Calculated properties

When monoclinic Ga2TeS2 in No. 9 is calculated with r²SCAN+rVV10, the mean on site force constant (Ga) is 164 N/m, the mean on site force constant (Te) is 134 N/m and the mean on site force constant (S) is 139 N/m.
We ran r²SCAN on orthorhombic CrHfSi in No. 62 and found that its mean on site force constant (Hf) is 189 N/m, its mean on site force constant (Cr) is 156 N/m and its mean on site force constant (Si) is 196 N/m.